| formula | symmetry | theory | result |
|---|---|---|---|
| Y3AuAl3Ge2 | P-62m | r²SCAN | unscreened free-electron (Drude) plasma energy 3.28 eV; minimum unscreened ħω_p over polarizations 2.43 eV; ħω of the lowest plasmon 14.96 eV; percentage of solar radiation absorbed by an opaque slab 45 %; fraction of daylight transmitted by a 10-nm-thick film 21 %; width of the hyperbolic region 0.00 eV |
| S4TaZr | C2/m, No. 12 | r2SCAN+rVV10 | unscreened free-electron (Drude) plasma energy 3.43 eV; minimum unscreened ħω_p over polarizations 1.09 eV; ħω of the lowest plasmon 1.28 eV; above-plasmon transparency window width 0.22 eV; percentage of solar radiation absorbed by an opaque slab 63 %; fraction of daylight transmitted by a 10-nm-thick film 40 % |
| Ca12Bi4N3Se | Im-3m | r2SCAN+rVV10 | unscreened free-electron (Drude) plasma energy 2.15 eV; ħω of the lowest plasmon 0.83 eV; above-plasmon transparency window width 0.00 eV; percentage of solar radiation absorbed by an opaque slab 71 %; fraction of daylight transmitted by a 10-nm-thick film 52 %; average interband ε₂ between 800 and 2500 nm 2.3 |
| Au2Ca3In | P4/mmm, No. 123 | r²SCAN | unscreened free-electron (Drude) plasma energy 5.75 eV; minimum unscreened ħω_p over polarizations 4.65 eV; ħω of the lowest plasmon 10.86 eV; localized surface plasmon resonance quality factor −ε_1/ε_2 at 633 nm 1.3; percentage of solar radiation absorbed by an opaque slab 29 %; fraction of daylight transmitted by a 10-nm-thick film 53 % |
| Pd2Y4Zn | R-3m, No. 166 | r²SCAN | unscreened free-electron (Drude) plasma energy 3.38 eV; ħω of the lowest plasmon 11.39 eV; localized surface plasmon resonance quality factor −ε_1/ε_2 at 633 nm 0.52; percentage of solar radiation absorbed by an opaque slab 40 %; fraction of daylight transmitted by a 10-nm-thick film 48 %; width of the hyperbolic region 0.00 eV |
| GeIr5Sc2Si2 | P4/mbm, No. 127 | r²SCAN | unscreened free-electron (Drude) plasma energy 4.78 eV; minimum unscreened ħω_p over polarizations 2.25 eV; ħω of the lowest plasmon 20.22 eV; percentage of solar radiation absorbed by an opaque slab 45 %; fraction of daylight transmitted by a 10-nm-thick film 26 %; width of the hyperbolic region 0.34 eV |
| Mg2PdSn | P4/mmm, No. 123 | r²SCAN | unscreened free-electron (Drude) plasma energy 7.58 eV; minimum unscreened ħω_p over polarizations 6.55 eV; ħω of the lowest plasmon 12.23 eV; localized surface plasmon resonance quality factor −ε_1/ε_2 at 633 nm 2.4; percentage of solar radiation absorbed by an opaque slab 20 %; fraction of daylight transmitted by a 10-nm-thick film 33 % |
| CCoMgSc2 | P4/mmm, No. 123 | r²SCAN | unscreened free-electron (Drude) plasma energy 2.54 eV; minimum unscreened ħω_p over polarizations 1.77 eV; ħω of the lowest plasmon 14.16 eV; percentage of solar radiation absorbed by an opaque slab 49 %; fraction of daylight transmitted by a 10-nm-thick film 29 %; width of the hyperbolic region 0.00 eV |
| In7Y | Fm-3m, No. 225 | r²SCAN | unscreened free-electron (Drude) plasma energy 6.49 eV; ħω of the lowest plasmon 11.65 eV; localized surface plasmon resonance quality factor −ε_1/ε_2 at 633 nm 1.5; percentage of solar radiation absorbed by an opaque slab 17 %; fraction of daylight transmitted by a 10-nm-thick film 17 %; average interband ε₂ between 800 and 2500 nm 77 |
| LaPt4Si | Cmcm, No. 63 | r²SCAN | unscreened free-electron (Drude) plasma energy 3.49 eV; minimum unscreened ħω_p over polarizations 2.66 eV; ħω of the lowest plasmon 20.40 eV; percentage of solar radiation absorbed by an opaque slab 42 %; fraction of daylight transmitted by a 10-nm-thick film 21 %; width of the hyperbolic region 0.00 eV |
| PSbSc4Te2 | P2/m, No. 10 | r²SCAN | unscreened free-electron (Drude) plasma energy 3.22 eV; minimum unscreened ħω_p over polarizations 2.62 eV; ħω of the lowest plasmon 16.58 eV; percentage of solar radiation absorbed by an opaque slab 61 %; fraction of daylight transmitted by a 10-nm-thick film 44 %; width of the hyperbolic region 0.11 eV |
| AgGe4Ni3Y2 | P-4m2, No. 115 | r²SCAN | unscreened free-electron (Drude) plasma energy 4.92 eV; minimum unscreened ħω_p over polarizations 4.14 eV; ħω of the lowest plasmon 16.06 eV; localized surface plasmon resonance quality factor −ε_1/ε_2 at 633 nm 0.17; percentage of solar radiation absorbed by an opaque slab 43 %; fraction of daylight transmitted by a 10-nm-thick film 35 % |